First-principles data

P63mc BeO(10-10) on Fm-3m Ir(100)
functional: r2SCAN+rVV10
remark: an idealized interface; this method failed its lab check
clamped-ion inverse interface capacitance: -0.8 m²/F
extra SiO₂-equivalent thickness with electronic screening only: -0.3 Å